CaY15O24 (C2); r2SCAN; magnetization M: 0.03 μB/atom
AuSn2Te (R-3m); r2SCAN+rVV10; optical absorption per unit volume of a small spherical particle in water between 400 and 700 nm: 9.6 μm²/μm³; optical absorption per unit volume of a small spherical particle in water between 700 and 1350 nm: 2.3 μm²/μm³